DFT results

Crystal; Space group; Theory; Elastic constant (C11) [GPa]; Elastic constant (C12) [GPa]; Elastic constant (C44) [GPa]
Sr2CrReO6; Fm-3m; r2SCAN+U; 332; 115; 93.2